Crystal  Symmetry  Functional  Unit cell volume [Å³]  Number of formula units Z  Volume per atom [Å³]
LaOBr  P4/nmm, #129  r2SCAN+rVV10  127.3  2  21.21